First-principles data

* HgZnSe2 (space group Pna2_1), Se(Zn) defect: r²SCAN+rVV10 with HSE06 band edges zero-phonon line energy E_ZPL for capture of an electron by the defect with charge +1 0.72 eV, Franck–Condon relaxation energy on electron trapping by the +1 charge state 0.54 eV, average phonon energy for electron capture in charge state +1 16 meV, classical electron capture barrier ΔE_b (initial charge +1) 0.02 eV
* Al2SiTe (space group I-42d), [001]–[100] shear strain: +0.75%: r2SCAN meta-GGA min. optical phonon freq. at Γ (imag. as negative) 81.07 cm^-1
* Mg3Se2S (space group Cc), (010) surface, ending in Mg2SeS over Mg2Se2, from the bulk band edges: r²SCAN+rVV10 CBM depth below vacuum 3.04 eV
* HfTiMo2O10 (space group P-1), +0.8% axial strain in the [001] direction: HSE06 hybrid DFT calculated smallest direct gap 3.881 eV, direction-averaged hole mass m_h (harmonic mean) 0.661 m0, strain energy E_s 0.708 meV per atom, σ_uniaxial (tensile > 0) 1.777 GPa